NaAc2InTe4 (P2/m, no. 10); r2SCAN+rVV10; average Na Bader charge: 0.87 e; average In Bader charge: 0.52 e; average Ac Bader charge: 1.90 e; average Te Bader charge: -1.29 e
MnRhBi3 (Cmmm); r²SCAN; maximum on-site magnetic moment: 4.24 μB; μ_0M_s: 0.00 T; magnitude of the spin polarization at the Fermi level: 0.00 %; ferromagnetic stabilization energy relative to the lowest competing magnetic order: -25 meV per magnetic atom
Cr4PtGaS8 (F-43m, no. 216); HSE; V/N: 17.8 Å³ per atom
Sc2Pt2Zn (Immm, no. 71); r²SCAN; principal component of the electric field gradient at the scandium site: -2.03 ×10²¹ V/m²; Sc quadrupolar asymmetry parameter η_Q: 0.17; Sc quadrupolar coupling constant C_Q (absolute value): 10.8 MHz; Sc NQR frequency ν_NQR (highest line): 2.30 MHz; principal component of the electric field gradient at the zinc site: 11.1 ×10²¹ V/m²; Zn quadrupolar asymmetry parameter η_Q: 0.60